DFT results

According to r²SCAN+U+rVV10, Bi$_2$Ni$_2$O$_5$ (P2$_1$/c) has a magnetic moment per formula unit of 0.00 μB.

According to DFT (PBEsol), MoCdInF$_6$ (P312) (remark: another spin order may be lower) has a magnetic moment per formula unit of 3.00 μB.

According to r2SCAN meta-GGA, KBeP (P63/mmc) has a magnetic moment per formula unit of 0.00 μB.

According to r²SCAN+rVV10, CsNbB2O6 (Pmn21) has a magnetic moment per formula unit of 0.00 μB.